At the r2SCAN level, L11 PtCu shows a dν/dP of the highest-wavenumber mode of 3.0 cm-1/GPa, a Grüneisen constant of the highest-frequency vibration of 2.70, a minimum of −∂ln ωi/∂ln V over modes with ωi ≥ 50 cm-1 of 2.3 and an elastic bulk modulus of 217 GPa.
According to r2SCAN+rVV10, BaSr3Bi2O in I4mm has a mean atomic volume of 32.6 Å3/atom.